Calculated properties

[r2SCAN] Fe₁₁VY in #44: unit-cell volume = 346.1 Å³, number of atoms in the cell = 26
[PET-MAD-S 1.6 (machine-learned potential)] Zn3Se2S in Cmc21: volume of the conventional unit cell (Z = 4) = 520.1 Å³
[optB88-vdW] IrLaSi₃ in #107: cell volume (Z = 2) = 186.2 Å³
[r2SCAN] pseudocubic Si3P4 in P-43m: cell volume (Z = 1) = 131.0 Å³
[r2SCAN+rVV10] LiYTe2 in R-3m: cell volume (hexagonal axes, 12 atoms) = 342.1 Å³, volume per atom = 28.51 Å³
[r2SCAN] Au₂Sr₃BaO in #71: cell volume = 423.0 Å³, number of formula units Z = 2, volume per atom = 30.21 Å³
[SOGGA] Pb3SeTe2 in P-3m1: conventional cell volume (6 atoms) = 186.9 Å³
[GFN1-xTB (tight binding)] NaAg4Br5 in C2/m: volume of the unit cell (Z = 2) = 493.9 Å³
[PET-OMat-S (machine-learned potential)] Mn₂SnSeS₂ in #12 (remark: not the ground state): conventional cell volume = 467.6 Å³, number of atoms in the cell = 24
[r2SCAN] Au₃KS₂ in #164: volume of the conventional unit cell = 162.5 Å³, number of atoms in the cell = 6
[PBEsol] barium yttrium niobate in #225: unit-cell volume = 594.0 Å³, number of formula units Z = 4
[PBEsol] RuPSe in #14: volume of the unit cell (Z = 4) = 194.5 Å³, volume per atom = 16.21 Å³